## MgZn3Ag2F10 (Cm, monoclinic)
r²SCAN results
me*: 0.49 m0

## CoC6O2N6H8 (C2/m, monoclinic)
r2SCAN+rVV10 results
me*: 4.90 m0

## Sn2Se3S (Pmn21, orthorhombic)
r2SCAN+rVV10 results
me*: 0.36 m0

## Ca4Sn2S3O5 (Pm, monoclinic), +1% (001) biaxial strain
WC results
me*: 0.31 m0

## Al3BC3 (P63/mmc, hexagonal)
r²SCAN results
me*: 0.69 m0

## Eu(H2PO4)2 (P1, triclinic)
r2SCAN+rVV10 results
me*: 0.50 m0

## C16H10ZnN4O2 (P-1), -1.2% uniaxial strain along [100]
r2SCAN+D3(BJ) results
remark: doubtful
me*: 6.22 m0

## MgCdHgTe3 (Cm, monoclinic)
r²SCAN results
me*: 0.10 m0

## Li3SmDy2Se6 (C2/m, monoclinic)
r²SCAN results
me*: 0.44 m0

## TlSrScBr6 (P-31c, trigonal)
r2SCAN+rVV10 results
me*: 3.00 m0

## Ag2Cu(SeO3)2 (C2/m)
r2SCAN+rVV10 results
me*: 10.00 m0

## CsAlC2S3O3 (P1, triclinic)
r²SCAN results
remark: doubtful
me*: 2.18 m0

## ZnSiSbAs (I212121, orthorhombic)
DFT-LDA results
me*: 0.05 m0

## InAl3As2SbP (Pm, monoclinic)
HISS results
remark: doubtful
me*: 0.21 m0

## SrCaPb2O6 (Pmc21, orthorhombic)
GGA-PBEsol results
me*: 0.52 m0

## MgCdZn2S4 (I-42m, tetragonal), +2.25% (001) biaxial strain
GGA-PBEsol results
me*: 0.18 m0

## SnZrSe4 (I-4, tetragonal)
GGA-PBEsol results
me*: 0.69 m0

## Cd4As7P (P1, triclinic)
GGA-PBEsol results
me*: 0.23 m0

## RaPtH6 (R-3m)
r²SCAN results
me*: 0.47 m0

## Rb2PdBr3I (Amm2, orthorhombic)
LAK results
me*: 0.73 m0

## delafossite LaCuO2 (R-3m), -0.8% biaxial strain in the (10-10) plane
GGA-PBEsol results
me*: 0.71 m0

## Na2GeBr3Cl (Amm2, orthorhombic)
r²SCAN results
remark: doubtful
me*: 0.73 m0

## Cu4Zn2Si2Se7S (Pm, monoclinic)
r2SCAN+rVV10+SOC results
me*: 0.15 m0

## Ca3Al2TiSi3O13F2 (P-1, triclinic)
r²SCAN results
me*: 2.10 m0

## Be2HgZnTe4 (P3m1, trigonal)
PBEsol+D3(BJ) results
me*: 0.10 m0

## CsKCa2Sb2 (P4mm, tetragonal)
SCAN results
me*: 0.63 m0

## MgCr5S8 (I-4m2, tetragonal)
r²SCAN results
me*: 1.70 m0

## BaLaAuS3 (Cmcm, orthorhombic)
GGA-PBEsol results
me*: 1.29 m0

## SiNH6F (R3m, rhombohedral)
rev-vdW-DF2 results
me*: 0.62 m0

## LaNiIrO6 (P312, trigonal)
r2SCAN+U results
me*: 2.20 m0

## Cs2HgZn2H6 (P-1, triclinic)
r²SCAN results
me*: 0.69 m0

## PbMg2Cl6 (P-31m)
r2SCAN+rVV10 results
me*: 1.10 m0